{"formula": "CuZn2V2O8", "sg": "P-1", "xc": "r²SCAN+U+rVV10", "magnetic moment [μB per formula unit]": 0.00}
{"formula": "KTi2F7", "sg": "I4/mmm", "xc": "r²SCAN+U", "magnetic moment [μB/formula unit]": 0.00}
{"formula": "TaMn6Si6", "sg": "P6/mmm", "xc": "r2SCAN", "magnetic moment per formula unit [μB]": 0.00}
{"formula": "Ti2PTe2", "sg": "R-3m", "xc": "r²SCAN+rVV10", "total magnetic moment per formula unit [μB]": 0.00}
{"formula": "CaMg3BiSb2Te", "sg": "R-3m", "xc": "optB86b-vdW", "total spin moment [μB per formula unit]": 0.00}
{"formula": "K2HfTe3", "sg": "P2_1/m", "xc": "r²SCAN+rVV10", "total spin moment [μB per formula unit]": 0.00}
{"formula": "Ti3Co3BeB2", "sg": "P-62m", "xc": "r2SCAN", "remark": "the magnetic order is undecided", "magnetic moment per formula unit [μB]": 0.55}
{"formula": "cubic Cs2AgSbCl6", "xc": "HSE06+D3", "magnetic moment [μB per formula unit]": 0.00}
{"formula": "Cu2Ag2Sn", "sg": "P2_1/m", "xc": "r²SCAN+rVV10", "magnetic moment [μB per formula unit]": 0.00}
{"formula": "BaIr2B2", "sg": "I4/mmm", "xc": "r2SCAN", "net magnetic moment per formula unit [μB]": 0.00}
{"formula": "Ca3MgAlCO2N", "sg": "R3m", "xc": "HSE06", "net moment per formula unit [μB]": 0.00}
{"formula": "Ag6(AsF6)F6", "sg": "R-3", "xc": "r2SCAN", "total magnetic moment [μB/formula unit]": 1.00}
{"formula": "Zr3Te", "sg": "Amm2", "xc": "PBEsol", "net moment per formula unit [μB]": 0.00}
{"formula": "Mg12Zn7Al2", "sg": "P3", "xc": "r2SCAN", "magnetic moment [μB/formula unit]": 0.00}
{"formula": "CsAuBrCl2", "sg": "P4/mmm", "xc": "r²SCAN+rVV10", "total magnetic moment [μB/formula unit]": 0.00}
{"formula": "AgScP2Se6", "sg": "P-31c", "xc": "r²SCAN+rVV10", "magnetic moment [μB/formula unit]": 0.00}